Calculated properties

* RbLiI2Br6 in P1: r²SCAN+rVV10 ⟨V_Bader⟩(Rb) 28.2 Å³, ⟨V_Bader⟩(Li) 4.2 Å³, ⟨V_Bader⟩(I) 35.7 Å³, ⟨V_Bader⟩(Br) 39.5 Å³
* Ca2Co2RhIr2B4 in Fmmm, no. 69: r2SCAN meta-GGA volume-normalised absorption cross-section of a small spherical particle in water over 400–700 nm 17 μm²/μm³, volume-normalised absorption cross-section of a small spherical particle in water over 700–1350 nm 5.6 μm²/μm³
* Ti2FeNiSb2 in R3m, no. 160: r²SCAN with spin–orbit coupling (remark: The undoped crystal's own electrons and holes change the coefficient by 10 μV/K or more up to 10¹⁹ per cm³ at 900 K, and the second set's often at heavier doping and lower temperature too. Those values hang on the gap, and on giving electrons and holes the same relaxation time. HSE06 gives these bands a gap of 1.50 eV) a-axis Seebeck coefficient αa (undoped, T = 600 K) 292 uV/K, a-axis Seebeck coefficient αa (undoped, T = 900 K) 176 uV/K, Seebeck coefficient Sc of the undoped material at 600 K 260 uV/K, Seebeck coefficient Sc of the undoped material at 900 K 171 uV/K
* NiS6F2 in C2/m, no. 12: r²SCAN+rVV10 atomic volume 17 Å³/atom
* Y2CTe in P63/mmc, no. 194, partner: Mg(0001), face: (0 0 1): a learned potential, on a structure that it relaxed and DFT didn't work of adhesion to Mg(0001) from a machine-learning potential (structure relaxed with the potential, not with DFT) 0.81 J/m^2
* Co2FeGa(111)/Cd(0001) interface: r²SCAN+rVV10 work of interfacial separation 2.55 J/m^2, smallest cross-interface atomic separation 2.61 Å, Φ(Co2FeGa) − Φ(Cd) 0.330 eV
* MgNb2O4 in Pbcm, no. 57, conduction-band electrons: r²SCAN with spin–orbit coupling maximum S²σ/τ at 300 K 19 ×10¹⁰ W/(m K² s), maximum S²σ/τ at 600 K 38 ×10¹⁰ W/(m K² s), maximum S²σ/τ at 900 K 52 ×10¹⁰ W/(m K² s)
* NpPt2 in Fd-3m: DFT (PBEsol) formation energy per atom -0.5 eV per atom